{"compound": "disilver carbonate", "space_group": "No. 11", "method": "PBEsol, with HSE06's band energies", "remark": "not converged", "momentum relaxation time of holes [fs]": 5, "weighted hole mobility [cm²/(V s)]": 29}